Calculated properties

## TbTe (space group No. 225)
r²SCAN results
remark: 4f moments left out
net magnetic moment μ: 0.00 Bohr magnetons per atom

## Cs2SO4 (space group C2/m)
GGA-PBE results
calculated E_gap: 4.41 eV

## ZrSiC2 (space group R3m), at 10 GPa
PET-MAD-S 1.6+D3(BJ) (machine-learned potential) results
mean atomic volume: 12.5 Å³ per atom

## cubic NiO
r²SCAN+U+rVV10 results
highest magnetic moment on any atom: 1.66 μ_B
volume magnetization μ_0M: 0.00 T
E(lowest non-FM order) − E(FM): -113 meV per magnetic atom
experimental value: ordered moment 1.8 μB (rock salt, for Ni, approximate)

## TiNiSi2 (space group No. 47), point defect Hf_Ti, 1 out of 8
GGA-PBEsol results
substitution energy E_sub: 0.42 eV

## AlB2N2P (space group No. 156), under biaxial strain of -1% in the (0001) plane
HSEsol results
calculated E_gap: 0.56 eV

## PdSeS (space group No. 9)
r²SCAN+rVV10 results
theoretical density: 5.69 g cm⁻³
energy above the lowest-energy combination of other phases: 33 meV/atom
energy of cohesion: 3.71 eV/atom

## IrAg (space group No. 187), lattice fixed to that of IrCu
GGA-PBEsol results
ρ_c (phonon-limited, 300 K): 13.65 μΩ cm
mean free path l_e of conduction electrons at 300 K: 5.553 nm